Simulation summary

## Pd4Zn5Al in C2/m
r2SCAN meta-GGA results
unit-cell volume (20 atoms): 280.6 Å³

## LiMgAl₄V₆O₁₆ in C222₁
r2SCAN meta-GGA results
unit-cell volume (Z = 4): 1100 Å³

## Tl₂Sb₂S in R-3m
r2SCAN+rVV10 results
unit-cell volume (hexagonal axes): 458.6 Å³
number of formula units Z: 3

## CsIBr₂ in R-3m
PET-OMat-S (machine-learned potential) results
unit-cell volume (hexagonal axes): 530.4 Å³
number of formula units Z: 3
volume per atom: 44.20 Å³

## In₂NCl in R3m
PET-OMAD-S+D3(BJ) (machine-learned potential) results
unit-cell volume (hexagonal axes): 249.2 Å³
number of formula units Z: 3

## RuSiAt in P2₁/c
r2SCAN meta-GGA results
unit-cell volume: 264.4 Å³
number of atoms in the cell: 12

## CdS in P63/mmc
r2SCAN+rVV10 results
unit-cell volume (Z = 2): 81.20 Å³

## IrSi3As3 in R3c
r2SCAN meta-GGA results
unit-cell volume (hexagonal axes): 789.2 Å³
number of atoms in the cell: 42

## alpha-Cr₂O₃
GGA-PBEsol results
remark: not the ground state
unit-cell volume (hexagonal axes): 288.0 Å³
number of formula units Z: 6

## Al5B2P2As5 in R3m
PET-MAD-S 1.6 (machine-learned potential) results
unit-cell volume (hexagonal axes): 822.5 Å³
number of formula units Z: 3
volume per atom: 19.58 Å³

## ScAgSe₂ (scandium silver selenide) in P-3m1
GGA-PBEsol results
unit-cell volume (Z = 1): 83.23 Å³

## Cd-Ag-Al compound Cd₄AgAl₃ in P4/mmm
GGA-PBEsol results
unit-cell volume (8 atoms): 150.7 Å³

## Cu-Al compound CuAl₅ in Pmmm
DFT-LDA results
unit-cell volume: 89.07 Å³
number of atoms in the cell: 6

## RbNaPd4P4 in Pmc21
r2SCAN meta-GGA results
unit-cell volume: 435.6 Å³
number of formula units Z: 2

## YSc₂P₃ (yttrium scandium phosphide) in I4/mmm
r2SCAN meta-GGA results
unit-cell volume (Z = 2): 243.7 Å³

## WS₃ (tungsten sulfide) in P4/nmm
PBE+D3(BJ) results
unit-cell volume (Z = 2): 227.2 Å³
volume per atom: 28.39 Å³

## HfNbTi₂O₈ (hafnium niobium titanium oxide) in Cmm2
SevenNet-0 (machine-learned potential) results
unit-cell volume: 279.3 Å³
number of formula units Z: 2

## Os₂Si₃ (osmium silicide) in Pbcn
DFT-LDA results
unit-cell volume: 548.0 Å³
number of formula units Z: 8

## Sr3PtAl3Sn2 in P-62m
r2SCAN meta-GGA results
unit-cell volume: 227.7 Å³
number of atoms in the cell: 9

## pyrochlore Cd₂Nb₂O₇
PET-OMat-S+D3(BJ) (machine-learned potential) results
unit-cell volume: 1156 Å³
number of formula units Z: 8

## Li₃SCl in R-3m
r2SCAN meta-GGA results
unit-cell volume (hexagonal axes): 522.6 Å³
number of formula units Z: 6

## Ba4SrFeOs2O12 in R-3m
r2SCAN+U results
unit-cell volume (hexagonal axes): 861.6 Å³
number of atoms in the cell: 60

## VOs in Pm-3m
GGA-PBEsol results
unit-cell volume (2 atoms): 26.71 Å³

## Hg₂IrF₈ (mercury iridium fluoride) in C2/m
r2SCAN meta-GGA results
unit-cell volume (Z = 2): 310.9 Å³

## GdOF in P63/m
r2SCAN meta-GGA results
unit-cell volume: 307.1 Å³
number of formula units Z: 6
volume per atom: 17.06 Å³

## chalcopyrite AgAlSe₂
r2SCAN meta-GGA results
unit-cell volume: 393.8 Å³
number of formula units Z: 4
volume per atom: 24.61 Å³

## CaC2-type YC₂
GGA-PBE results
unit-cell volume (Z = 2): 83.73 Å³

## VW₃N₄ (vanadium tungsten nitride) in Amm2
GGA-PBEsol results
unit-cell volume (16 atoms): 154.6 Å³

## Sc-Zr-Ag compound Sc₄ZrAg in P4/mmm
r2SCAN+SOC results
unit-cell volume: 138.5 Å³
number of atoms in the cell: 6

## RuW₂C₂N in Amm2
GGA-PBEsol results
unit-cell volume: 120.1 Å³
number of formula units Z: 2

## WCrMo in Fmm2
HSEsol+SOC results
unit-cell volume (12 atoms): 167.6 Å³

## PbGeTeS in P2₁/m
GGA-PBE results
unit-cell volume (Z = 2): 222.1 Å³
volume per atom: 27.76 Å³